Task: estimate the r2SCAN meta-GGA result for Zr2Mo3Si4 in Pnma.
Answer: volume of the conventional unit cell 561.6 Å³, number of atoms in the cell 36 and volume per atom 15.60 Å³

Task: estimate the r2SCAN meta-GGA result for YHf3C4 in Pm-3m, cubic.
Answer: volume of the conventional unit cell 106.0 Å³ and number of formula units Z 1

Task: estimate the PET-OMat-S (machine-learned potential) result for CsCl-type titanium aluminide.
Answer: volume of the conventional unit cell (Z = 1) 32.23 Å³

Q: What does r²SCAN+rVV10 give for NdTcB2O8 in C2?
A: The volume of the conventional unit cell (24 atoms) is 366.2 Å³ and the volume per atom is 15.26 Å³.

Q: What does AM05 give for Ba6SnGeO2 in Fm-3m, cubic?
A: The volume of the conventional unit cell (40 atoms) is 1256 Å³.

Task: estimate the vdW-DF-cx result for PbBi2Se4 in R-3m, rhombohedral.
Answer: volume of the conventional unit cell (hexagonal axes) 596.4 Å³ and number of atoms in the cell 21

Q: What does MACE-MPA-0 (machine-learned potential) give for RhAl4 in I4/m, tetragonal?
A: The volume of the conventional unit cell (10 atoms) is 148.8 Å³.

Q: What does r2SCAN meta-GGA give for lithium scandate in R-3m, rhombohedral?
A: The volume of the conventional unit cell (hexagonal axes, Z = 3) is 121.4 Å³.